Calculated properties

Within PET-OMat-S (machine-learned potential), BaRu2C2 in I4/mmm (remark: without LO-TO splitting) is found to have a maximum zone-center phonon frequency (no LO-TO splitting) of 512 cm^-1.
Within r2SCAN meta-GGA, monoclinic Cu2 Nb3 Ti2 in C2/m is found to have a number of electrons in occupied 3d states per Ti atom of 2.9, a barycentre of the filled part of the Ti 3d band referenced to the Fermi energy of -1.44 eV, a number of electrons in occupied 4d states per Nb atom of 4.4, a barycentre of the filled part of the Nb 4d band referenced to the Fermi energy of -1.76 eV, a number of electrons in occupied 3d states per Cu atom of 9.6 and a barycentre of the filled part of the Cu 3d band referenced to the Fermi energy of -3.39 eV.
Within r2SCAN meta-GGA, monoclinic Ge6 Mg7 Pr4 in C2/m is found to have an average QTAIM charge of Pr of 1.37 e, an average QTAIM charge of Mg of 1.48 e and an average QTAIM charge of Ge of -2.64 e.
hexagonal Au3 Cu3 Zn1 in P6₃/m was studied in r2SCAN meta-GGA, where its number of electrons in occupied 3d states per Cu atom equals 9.8, its barycentre of the filled part of the Cu 3d band referenced to the Fermi energy equals -2.65 eV, its number of electrons in occupied 5d states per Au atom equals 9.8, its barycentre of the filled part of the Au 5d band referenced to the Fermi energy equals -4.88 eV, its number of electrons in occupied 3d states per Zn atom equals 10 and its barycentre of the filled part of the Zn 3d band referenced to the Fermi energy equals -7.73 eV.
Within r2SCAN+U, triclinic B2 Ce1 Cl1 O4 (010) in P1̄ (terminated by Cl over Ce, O and O, from the bulk band edges) is found to have a surface IP of 5.79 eV.
hexagonal Ca1 O1 Se1 Zn1 in P6₃mc was studied in r2SCAN meta-GGA, where its frequency of the most intense Raman mode equals 111 cm^-1, its % of total integrated Raman intensity in the dominant peak equals 24, its Raman scattering efficiency of the most intense mode equals 76 ×10⁻⁹ per cm per sr, its Raman efficiency summed over all modes equals 320 ×10⁻⁹ per cm per sr and its orientationally averaged clamped-ion permittivity equals 4.89.
Within r2SCAN meta-GGA, orthorhombic Al1 Co6 Mn5 in Cmmm is found to have an average volume per atom of 11.4 Å3/atom.
CoP2 in P21/c was studied in RPBE, where its average volume per atom equals 13.3 Å3/atom.